Computed values

crystal & symmetry & theory & remark & magnetic moment per formula unit [μB] \\
\hline
Cl9 F2 Mn2 Na7 & C2/m, #12 & r2SCAN+U & - & 0.00 \\
Ba1 N2 Si1 & Cmce, #64 & r2SCAN+rVV10 & - & 0.00 \\
Mg3 S4 V1 & Pm$\bar{3}$m, #221 & r2SCAN+rVV10 & - & 0.00 \\
Ba1 Mo1 Ni1 O6 Sr1 & F$\bar{4}$3m, #216 & DFT (LDA) & other calculations of this phase find no net moment & 2.0 \\
Fe2 Ir1 Pd8 & C2/m, #12 & DFT-PBEsol & another spin order may be lower & 8.51 \\
La1 Pd2 Pt3 & P6/mmm, #191 & DFT (LDA) & - & 0.00 \\
antifluorite K$_{2}$Te & - & r2SCAN+rVV10 & - & 0.00 \\
Mg6NbV2Pb3 & C2/m & r2SCAN+rVV10 & another spin order may be lower & 3.75 \\
Rh4 Si2 Zn1 & P4/mmm, #123 & DFT-r2SCAN & - & 0.00 \\
Pt3 Rb3 Sb2 & R$\bar{3}$m, #166 & r2SCAN+rVV10 & - & 0.00 \\
In25 Se24 & C2/m, #12 & r2SCAN+rVV10 & - & 0.00 \\
As2 Au1 La1 & P4/nmm, #129 & DFT-PBE & - & 0.00 \\
Lu2 O5 Ti1 & Cmcm, #63 & r2SCAN+rVV10 & - & 0.00 \\
Hf1 Hg2 I6 & R$\bar{3}$, #148 & vdW-DF3-opt2 & - & 0.00 \\
KSb4F13 & I4/m & r2SCAN+D3 & - & 0.00 \\
Re1 Si1 Zr1 & Pnma, #62 & DFT-r2SCAN & - & 0.00 \\
Ge1 I2 Te3 & P$\bar{3}$m1, #164 & optB86b-vdW & - & 0.00 \\
C1 O1 Se1 Th2 & P3m1, #156 & DFT-r2SCAN & - & 0.00 \\
Ba2 Ir1 O6 Ta1 & Fm$\bar{3}$m, #225 & r2SCAN+rVV10 & - & 0.00 \\
Ca1 F4 Hg1 & I4$_{1}$/amd, #141 & r2SCAN+rVV10 & - & 0.00 \\
Fe1 Se4 V2 & I$\bar{4}$m2, #119 & r2SCAN+rVV10 & - & 0.00 \\
Ni7 W1 & Fm$\bar{3}$m, #225 & OFR2 & doubtful; another spin order may be lower & 1.51 \\
Al1 In1 Ni1 O4 & Imma, #74 & r2SCAN+U & - & 0.00 \\
Nb1 O8 Ta1 Ti2 & Pmmm, #47 & DFT-HSE06 & another spin order may be lower & 2.00 \\
Nb17 O36 Ti6 W1 & P1, #1 & r2SCAN+U & the magnetic order is undecided & 1.00 \\
Cs1 O3 P1 & Pnma, #62 & r2SCAN0 & - & 0.00 \\
Al2 B1 Fe6 & P$\bar{6}$2m, #189 & DFT-r2SCAN & - & 14.44 \\
Mg3 O4 Zn1 & R$\bar{3}$m, #166 & DFT-r2SCAN & - & 0.00 \\
B2 C1 Ni2 Y1 & I4/mmm, #139 & BLYP & - & 0.00 \\
Ce1 Mn1 Rb1 S3 & Cmcm, #63 & r2SCAN+rVV10 & - & 0.00 \\
Cl6 Hg4 Ta1 & P$\bar{3}$1m, #162 & DFT-r2SCAN & - & 0.00 \\
Fe5 Ga2 O10 & C2, #5 & r2SCAN+U & - & 14.00 \\